Computed values

When Li2PbZnO4 (I-42m, tetragonal) is calculated with G₀W₀@r²SCAN, the calculated band gap by G0W0 is 2.63 eV.
We ran r²SCAN+rVV10 on the (10-12) surface of BaAuBi (P-6m2) and found that its surface energy is 0.7 J/m2.
When Na2SrZn (P4mm) is calculated with PBEsol with the coupling to phonons, the Sommerfeld coefficient γ is 4.31 mJ/(mol K²).
When Be2BN (P-3m1) is calculated with r2SCAN, the magnetic moment is 0.0 μB/atom.
When YInZr2N4 (Cmmm) is calculated with PBEsol, the formation energy is -1.3 eV/atom.
When HgNi2O4 (I4_1/a, tetragonal) is calculated with r²SCAN+U, the density is 8.05 g/cm³ and the energy above competing phases is 53 meV/atom.
We ran PBEsol on LaGe2 (P6/mmm) and found that its volume is 23 Å³/atom.
We ran r²SCAN+D3(BJ) on Ga2AlPAs2 (P3m1, trigonal) and found that its formation energy is -0.5 eV/atom.